First-principles data

formula	symmetry	system	measured	theory	remark	result
CoIr7	Fm-3m	-	-	PBEsol	-	lowest optical phonon at the zone centre (negative if imaginary) 85.68 cm⁻¹
GaAl₂P₂As	P3m1	-	-	PBEsol	-	lowest optical phonon at the zone centre (negative if imaginary) 66.58 cm⁻¹; mean lattice thermal conductivity at 300 K 39.22 W/(m K); lattice thermal conductivity across the c axis at 300 K 43.91 W/(m K); lattice thermal conductivity along the c axis at 300 K 29.85 W/(m K); mean lattice thermal conductivity at 300 K with a single isotope of each element 39.77 W/(m K)
Sr₂SnS₄	P2₁/m	-	-	HSE06	-	lowest optical phonon at the zone centre (negative if imaginary) -71.22 cm⁻¹
ZrIn₃	I4/mmm	+2.4% (001) biaxial strain, out-of-plane dimension fixed	-	PBEsol	-	lowest optical phonon at the zone centre (negative if imaginary) 71.28 cm⁻¹
beta1-Ni₃Si	-	+2% uniaxial deformation along [110], cell otherwise fixed	-	r²SCAN	-	lowest optical phonon at the zone centre (negative if imaginary) 196.4 cm⁻¹
ramsdellite-type TiO₂	-	-	-	PBEsol	-	lowest optical phonon at the zone centre (negative if imaginary) 50.48 cm⁻¹
Ti₂WHf₃	P4/mmm	-	-	PBEsol	-	lowest optical phonon at the zone centre (negative if imaginary) 59.64 cm⁻¹
MgY₂Rh₂	Immm	under 3 GPa pressure	-	PBEsol	-	lowest optical phonon at the zone centre (negative if imaginary) 114.3 cm⁻¹
Ti₂MoRu	Fm3̄m	-	-	PET-OMAD-S (machine-learned potential)	-	lowest optical phonon at the zone centre (negative if imaginary) 182.2 cm⁻¹
Hf3SiO8	P-43m	-	-	r²SCAN	-	lowest optical phonon at the zone centre (negative if imaginary) 87.06 cm⁻¹; mean lattice thermal conductivity at 300 K 7.062 W/(m K); mean lattice thermal conductivity at 300 K with a single isotope of each element 7.082 W/(m K)
BaCaMgTe3	Cmcm	-1.5% biaxial strain in the (100) plane	-	PBEsol	-	lowest optical phonon at the zone centre (negative if imaginary) 26.00 cm⁻¹; mean electronic relative permittivity 7.055; long-wavelength refractive index (mean over directions) 2.656
TaTi2SiC4	P3m1	-	-	PET-OMat-S (machine-learned potential)	-	lowest optical phonon at the zone centre (negative if imaginary) 93.59 cm⁻¹
TaCo₄Al₅	P4/mmm	-	-	HISS	-	lowest optical phonon at the zone centre (negative if imaginary) 82.70 cm⁻¹
δ′-NbN	-	uniaxial [0001] strain of +1.6%	unstrained NbN (cubic, Fm-3m): resistivity = 58 μΩ cm; unstrained NbN (phase not stated): resistivity = 58 μΩ cm, electron–phonon coupling constant = 0.95 (femtosecond pump-probe reflectivity)	r²SCAN	-	lowest optical phonon at the zone centre (negative if imaginary) 174.2 cm⁻¹; resistivity from phonons at 300 K (in the basal plane) 22.49 μΩ cm; resistivity from phonons at 300 K (along c) 17.61 μΩ cm; electron-phonon coupling constant λ 0.176; electrons' mean free path at 300 K 15.25 nm
rock-salt InAs	-	uniaxial [110] strain of -3%	-	r²SCAN	-	lowest optical phonon at the zone centre (negative if imaginary) 107.8 cm⁻¹
CS₂	P4₂/mnm	-	-	PET-OMAD-S+D3(BJ) (machine-learned potential)	doubtful: it relaxed to a cell whose proportions differ from the given one's by over 8%	lowest optical phonon at the zone centre (negative if imaginary) 47.66 cm⁻¹